DFT-r2SCAN gives Pd6GaSn2 (P-62m, No. 189) a resistivity times mean free path along worst axis of 13.4 ×10⁻¹⁶ Ω m².
DFT-r2SCAN gives Nb3Co8Al (P3m1, No. 156) a plasma frequency of 2.36 eV, a rms Fermi velocity of 1.57 ×10⁵ m/s, a resistivity times mean free path of 15.0 ×10⁻¹⁶ Ω m², a lowest plasma frequency of 2.13 eV, a highest plasma frequency of 2.47 eV and a resistivity times mean free path along best axis of 14.1 ×10⁻¹⁶ Ω m².
r2SCAN+U predicts that BiCr2GeO8 (Cmmm, No. 65) has a plasma frequency of 1.16 eV, a rms Fermi velocity of 1.53 ×10⁵ m/s, a resistivity times mean free path of 60.8 ×10⁻¹⁶ Ω m², a lowest plasma frequency of 0.64 eV, a highest plasma frequency of 1.51 eV and a resistivity times mean free path along best axis of 38.0 ×10⁻¹⁶ Ω m².
DFT-r2SCAN predicts that Cr4SnSe8 (R-3m, No. 166) has a band centre from the Fermi level (filled shells, Se 4p) of -2.76 eV.